Simulation summary

Crystal	Theory	Interfacial separation [Å]
Cu3Au(111) on YVO4(110) (zircon structure)	r²SCAN+rVV10	2.06
Ir (111) bonded to PtSi (011)	r²SCAN+rVV10	1.80